Calculated properties

cubic Al2CuRh in Fm-3m was studied in PET-OMAD-S (machine-learned potential), where its lowest optical phonon at the zone centre (negative if imaginary) equals 126.0 cm⁻¹, its mean linear thermal expansion coefficient at 300 K equals 15.29 10⁻⁶/K, its mean Grüneisen parameter at 300 K equals 2.460, its heat capacity at constant pressure at 300 K equals 94.24 J/(mol K) and its entropy at 298.15 K equals 121.72 J/(mol K).
Within a learned potential, harmonic, at constant volume, on a structure that the potential relaxed and DFT didn't, B1 SeY is found to have a harmonic heat capacity at 298 K by a learned potential of 47.6 J/(mol K).
Within PBEsol, half-Heusler InLiSn is found to have a lowest optical phonon at the zone centre (negative if imaginary) of 149.0 cm⁻¹, a mean linear thermal expansion coefficient at 300 K of 17.44 10⁻⁶/K, a mean Grüneisen parameter at 300 K of 1.289, a heat capacity at constant pressure at 300 K of 72.84 J/(mol K) and an entropy at 298.15 K of 115.98 J/(mol K).
antifluorite Na2O was studied in PET-OMAD-S (machine-learned potential), where its lowest optical phonon at the zone centre (negative if imaginary) equals 237.8 cm⁻¹, its mean linear thermal expansion coefficient at 300 K equals 26.32 10⁻⁶/K, its mean Grüneisen parameter at 300 K equals 1.430, its heat capacity at constant pressure at 300 K equals 69.45 J/(mol K) and its entropy at 298.15 K equals 77.10 J/(mol K). In the lab, it shows a heat capacity of 69.1 J/(mol K) (298 K) and a standard entropy of 75.06 J/(mol K) (298.15 K).
IF7 in Pmn21 was studied in a learned potential, harmonic, at constant volume, on a structure that the potential relaxed and DFT didn't, where its harmonic heat capacity at 298 K by a learned potential equals 148.8 J/(mol K).
cubic CTi was studied in PET-OMAD-S (machine-learned potential), where its mean linear thermal expansion coefficient at 300 K equals 4.109 10⁻⁶/K, its mean Grüneisen parameter at 300 K equals 1.167, its heat capacity at constant pressure at 300 K equals 34.98 J/(mol K) and its entropy at 298.15 K equals 26.26 J/(mol K). Measurements on it find a linear thermal expansion coefficient of 7.4 10⁻⁶/K (fcc), a heat capacity of 33.8 J/(mol K) (NaCl type) and a standard entropy of 24.23 J/(mol K) (298 K).
Within harmonic phonons (r²SCAN+U, with PBEsol+U's Born charges), Li6AlCrO4F4 in P2/c is found to have a mean phonon frequency by r2SCAN+U of 381 cm⁻¹, a top of the phonon spectrum by r2SCAN+U of 762 cm⁻¹, a zero-point energy by r2SCAN+U of 70.8 meV per atom and a harmonic heat capacity at 298 K by r2SCAN+U of 301 J/(mol K).
Within PBEsol, trigonal C2Hf2NTa in P-3m1 is found to have an entropy at 298.15 K of 122.16 J/(mol K).